Formula  Space group  Case  Functional  Remark  Result
CsBiO2  C2/c  -  DFT (r2SCAN)  -  theoretical density 6.32 g/cm³; E$_{hull}$ (compound itself excluded from the hull) -16 meV/atom; crystal binding energy relative to isolated atoms 3.62 eV per atom
AgCu6O8  Pmn21  -  DFT (r2SCAN)  -  theoretical density 6.13 g/cm³; E$_{hull}$ (compound itself excluded from the hull) 53 meV/atom; crystal binding energy relative to isolated atoms 3.86 eV per atom; DOS(E$_{F}$) 0.27 per eV per atom
cubic Na$_{3}$U$_{4}$O$_{12}$ (sodium uranium oxide)  Im$\bar{3}$  -  DFT (r2SCAN)  -  theoretical density 7.15 g/cm³; E$_{hull}$ (compound itself excluded from the hull) 15 meV/atom; crystal binding energy relative to isolated atoms 6.28 eV per atom; DOS(E$_{F}$) 0.89 per eV per atom
anti-Ruddlesden-Popper Ca$_{4}$Sb$_{2}$O  -  -  DFT (r2SCAN)  -  theoretical density 3.90 g/cm³; E$_{hull}$ (compound itself excluded from the hull) -71 meV/atom; crystal binding energy relative to isolated atoms 4.18 eV per atom
Ti3Nb2Sb  P-3m1  -  DFT (r2SCAN)  -  theoretical density 6.85 g/cm³; crystal binding energy relative to isolated atoms 5.01 eV per atom; DOS(E$_{F}$) 0.499 per eV per atom
triclinic LaMnC (lanthanum manganese carbide)  P$\bar{1}$  -  DFT (r2SCAN)  -  theoretical density 6.31 g/cm³
monoclinic SnMoSSe$_{3}$  Pm  -  r²SCAN+rVV10  -  theoretical density 5.718 g/cm³; average nearest-neighbor distance ⟨d$_{NN}$⟩ 2.515 Å; a-axis length 5.871 Å; b 3.556 Å; length of lattice vector c 6.734 Å; lattice angle β of the conventional cell 92.14 °
cubic Ti$_{3}$WN$_{4}$ (titanium tungsten nitride)  Pm$\bar{3}$m  -  DFT (r2SCAN)  -  theoretical density 8.28 g/cm³; crystal binding energy relative to isolated atoms 6.59 eV per atom; DOS(E$_{F}$) 0.49 per eV per atom
triclinic GdY$_{7}$Si$_{8}$O$_{28}$  P1  -  PBE0  -  theoretical density 4.24 g/cm³; E$_{hull}$ (compound itself excluded from the hull) 10 meV/atom
cubic WTeI  F$\bar{4}$3m  -  r²SCAN+rVV10  -  theoretical density 8.99 g/cm³; E$_{hull}$ (compound itself excluded from the hull) 133 meV/atom; crystal binding energy relative to isolated atoms 4.15 eV per atom
Ba3Gd2O7  I4/mmm  -  DFT (r2SCAN)  -  theoretical density 6.52 g/cm³; E$_{hull}$ (compound itself excluded from the hull) 100 meV/atom; crystal binding energy relative to isolated atoms 5.75 eV per atom; DOS(E$_{F}$) 0.12 per eV per atom
monoclinic Ba$_{14}$Fe$_{6}$O$_{11}$(AsO$_{4}$)$_{8}$  C2  -  r²SCAN+U  -  theoretical density 5.45 g/cm³
ScGeTe4  Cmc21  -  r²SCAN+D4  -  theoretical density 5.78 g/cm³; E$_{hull}$ (compound itself excluded from the hull) 55 meV/atom; DOS(E$_{F}$) 0.29 per eV per atom
rhombohedral ordered Bi$_{2}$Te$_{1.5}$S$_{1.5}$  R3m  -  vdW-DF3-opt2  -  theoretical density 7.27 g/cm³; E$_{hull}$ (compound itself excluded from the hull) 11 meV/atom
CdZn2Te3  Cc  -  r²SCAN+rVV10  -  theoretical density 5.75 g/cm³; E$_{hull}$ (compound itself excluded from the hull) 5 meV/atom; crystal binding energy relative to isolated atoms 2.56 eV per atom
tetragonal Ti$_{2}$Ta$_{3}$Nb$_{2}$S$_{2}$ (titanium tantalum niobium sulfide)  I4/mmm  -  DFT (r2SCAN)  -  theoretical density 9.41 g/cm³; E$_{hull}$ (compound itself excluded from the hull) 54 meV/atom; crystal binding energy relative to isolated atoms 6.46 eV per atom; DOS(E$_{F}$) 0.77 per eV per atom
rhombohedral La$_{4}$SeSI$_{4}$  R$\bar{3}$m  -  optB86b-vdW  -  theoretical density 5.66 g/cm³; E$_{hull}$ (compound itself excluded from the hull) 2 meV/atom; DOS(E$_{F}$) 0.36 per eV per atom
monoclinic V-Cr compound V$_{4}$Cr$_{3}$  Cm  -  DFT (r2SCAN)  -  theoretical density 6.73 g/cm³
non-crystalline Si$_{31}$Ge$_{7}$Te$_{62}$  -  -  r²SCAN+rVV10  a learned potential made the glass  density (d) 4.438 g/cm³; tensile modulus 18.637 GPa; ⟨CN⟩ 2.767; average bond length 2.548 Å; formation energy 0.022 eV per atom
orthorhombic BaIn$_{2}$Se$_{4}$ (barium indium selenide)  Pnma  -  DFT (r2SCAN)  -  theoretical density 5.96 g/cm³; crystal binding energy relative to isolated atoms 3.62 eV per atom
orthorhombic La-Cu-Au compound LaCu$_{2}$Au$_{4}$  Pna2$_{1}$  no spin  DFT (r2SCAN)  -  theoretical density 13.55 g/cm³; crystal binding energy relative to isolated atoms 4.08 eV per atom; DOS(E$_{F}$) 0.388 per eV per atom
Ti2Nb4N3Cl5F  Cm  -  r²SCAN+D4  -  theoretical density 4.79 g/cm³; E$_{hull}$ (compound itself excluded from the hull) 113 meV/atom; DOS(E$_{F}$) 0.40 per eV per atom
AgZn2Al  Pmm2  -  DFT (r2SCAN)  -  theoretical density 7.19 g/cm³; E$_{hull}$ (compound itself excluded from the hull) 49 meV/atom; crystal binding energy relative to isolated atoms 2.33 eV per atom; DOS(E$_{F}$) 0.23 per eV per atom
V2WFe  P4/mmm  -  DFT (r2SCAN)  -  theoretical density 10.4 g/cm³